Simulation summary

Ca3Fe2Hf2SiO12 [I41/acd] was studied in r²SCAN+U, where its V/N equals 12 Å3/atom.